First-principles data

According to r2SCAN, the (010) face of CdFeO3 (Pnma) has an E_surf of 1.1 J/m2. According to r2SCAN, the (10-1) face of Hf3NiGe3 (C2/m) (no spin) has an E_surf of 1.9 J/m2.